Computed values

1. Ti2VPd in Ama2: r²SCAN with spin–orbit coupling orbital moment per V atom (M ∥ c) -0.024 Bohr magnetons, orbital moment per Pd atom (M ∥ c) 0.003 Bohr magnetons, orbital magnetic moment of vanadium with spins along the b axis -0.022 Bohr magnetons, orbital magnetic moment of palladium with spins along the b axis 0.004 Bohr magnetons
2. tetragonal ScZrFe2 in P4/mmm, #123: r²SCAN with spin–orbit coupling Fe orbital moment for magnetization along the a axis 0.057 Bohr magnetons
3. HfVRhAl in F-43m: r²SCAN with spin–orbit coupling Hf orbital moment for magnetization along the a axis 0.004 Bohr magnetons, V orbital moment for magnetization along the a axis -0.046 Bohr magnetons, Rh orbital moment for magnetization along the a axis -0.004 Bohr magnetons
4. NiCoTe2 in Ibam: r²SCAN with spin–orbit coupling orbital moment per Ni atom (M ∥ c) 0.026 Bohr magnetons, orbital moment per Co atom (M ∥ c) 0.112 Bohr magnetons, orbital moment per Te atom (M ∥ c) -0.007 Bohr magnetons, Ni orbital moment for magnetization along the a axis 0.038 Bohr magnetons, Co orbital moment for magnetization along the a axis 0.099 Bohr magnetons, Te orbital moment for magnetization along the a axis -0.007 Bohr magnetons
5. cubic V6MnAl in Pm-3, #200: r²SCAN with spin–orbit coupling V orbital moment for magnetization along the a axis -0.007 Bohr magnetons
6. rhombohedral Y2CoRu3 in R-3m, #166: r²SCAN with spin–orbit coupling orbital moment per Co atom (M ∥ c) 0.089 Bohr magnetons, orbital moment per Ru atom (M ∥ c) 0.002 Bohr magnetons, Y orbital moment for magnetization along the a axis -0.001 Bohr magnetons, Co orbital moment for magnetization along the a axis 0.074 Bohr magnetons
7. MnPdPtCu in F-43m: r²SCAN with spin–orbit coupling Cu orbital moment for magnetization along [110] 0.003 Bohr magnetons
8. rhombohedral LaAg6F12 in R-3, #148: r²SCAN with spin–orbit coupling orbital moment per Ag atom (M ∥ c) 0.098 Bohr magnetons, Ag orbital moment for magnetization along the a axis 0.070 Bohr magnetons
9. YFeIr in Imma: r²SCAN with spin–orbit coupling Fe orbital moment for magnetization along the a axis 0.092 Bohr magnetons, orbital magnetic moment of iron with spins along the b axis 0.087 Bohr magnetons, orbital magnetic moment of iridium with spins along the b axis 0.058 Bohr magnetons
10. cubic MnCoRhAl in F-43m, #216: r²SCAN with spin–orbit coupling Co orbital moment for magnetization along [1 −1 1] 0.040 Bohr magnetons, Al orbital moment for magnetization along [1 −1 1] -0.002 Bohr magnetons, Co orbital moment for magnetization along [110] 0.037 Bohr magnetons
11. tetragonal CrNbVO6 in P4_2nm, #102: r²SCAN with spin–orbit coupling orbital moment per Cr atom (M ∥ c) -0.027 Bohr magnetons, orbital moment per Nb atom (M ∥ c) -0.003 Bohr magnetons, orbital moment per V atom (M ∥ c) -0.022 Bohr magnetons, Cr orbital moment for magnetization along the a axis -0.027 Bohr magnetons, Nb orbital moment for magnetization along the a axis -0.002 Bohr magnetons, V orbital moment for magnetization along the a axis -0.020 Bohr magnetons
12. cubic MnNiRhZn in F-43m, #216: r²SCAN with spin–orbit coupling Mn orbital moment for magnetization along the a axis 0.015 Bohr magnetons, Ni orbital moment for magnetization along the a axis 0.026 Bohr magnetons, Rh orbital moment for magnetization along the a axis -0.010 Bohr magnetons
13. Li3Cr3GeO8 in R-3m: r²SCAN with spin–orbit coupling chromium orbital moment m_orb for the [−0.07 −0.14 1] spin direction -0.025 Bohr magnetons, chromium orbital moment m_orb for the [0.50 1 0.02] spin direction -0.022 Bohr magnetons
14. hexagonal TaCoRh in P6_3/mmc, #194: r²SCAN with spin–orbit coupling orbital moment per Ta atom (M ∥ c) -0.017 Bohr magnetons, orbital moment per Co atom (M ∥ c) 0.008 Bohr magnetons, Ta orbital moment for magnetization along the a axis -0.011 Bohr magnetons, Co orbital moment for magnetization along the a axis 0.061 Bohr magnetons
15. tetragonal Mn2CoIr in I-4m2, #119: r²SCAN with spin–orbit coupling orbital moment per Co atom (M ∥ c) 0.087 Bohr magnetons, Co orbital moment for magnetization along the a axis 0.072 Bohr magnetons
16. tetragonal Cs2BaCu2F7 in I4/mmm, #139: r²SCAN with spin–orbit coupling orbital moment per Cu atom (M ∥ c) 0.001 Bohr magnetons, Cu orbital moment for magnetization along [110] 0.065 Bohr magnetons
17. tetragonal V3RhIr2 in P4/mmm, #123: r²SCAN with spin–orbit coupling orbital moment per Rh atom (M ∥ c) 0.000 Bohr magnetons, Rh orbital moment for magnetization along the a axis 0.007 Bohr magnetons, Ir orbital moment for magnetization along the a axis 0.008 Bohr magnetons
18. orthorhombic ScCrB4 in Pbam, #55: r²SCAN with spin–orbit coupling Cr orbital moment for magnetization along the a axis -0.013 Bohr magnetons, orbital magnetic moment of chromium with spins along the b axis -0.013 Bohr magnetons
19. CrFe2Ir9 in P4/mmm: r²SCAN with spin–orbit coupling orbital moment per Cr atom (M ∥ c) 0.062 Bohr magnetons, orbital moment per Fe atom (M ∥ c) 0.096 Bohr magnetons, Cr orbital moment for magnetization along the a axis 0.035 Bohr magnetons
20. VNiRhPd in I-4m2: r²SCAN with spin–orbit coupling orbital moment per V atom (M ∥ c) -0.018 Bohr magnetons, V orbital moment for magnetization along the a axis -0.010 Bohr magnetons, Ni orbital moment for magnetization along the a axis 0.038 Bohr magnetons
21. MnCr2TeO8 in Cmmm: r²SCAN with spin–orbit coupling orbital magnetic moment of chromium with spins along the b axis -0.026 Bohr magnetons, orbital moment per Cr atom (M ∥ c) -0.031 Bohr magnetons
22. YCo2Ga3 in P6/mmm: r²SCAN with spin–orbit coupling orbital moment per Co atom (M ∥ c) 0.080 Bohr magnetons, Co orbital moment for magnetization along the a axis 0.079 Bohr magnetons
23. tetragonal FeNiPd in I4mm, #107: r²SCAN with spin–orbit coupling orbital moment per Ni atom (M ∥ c) 0.049 Bohr magnetons, Ni orbital moment for magnetization along the a axis 0.053 Bohr magnetons
24. LaScNi10 in Pmmm: r²SCAN with spin–orbit coupling Sc orbital moment for magnetization along the a axis -0.003 Bohr magnetons, orbital magnetic moment of scandium with spins along the b axis -0.003 Bohr magnetons